Computed values

| formula | space group | functional | mean atomic volume [Å³/atom] |
|---|---|---|---|
| ScPTe | Pmmn | r2SCAN+rVV10 | 22.5 |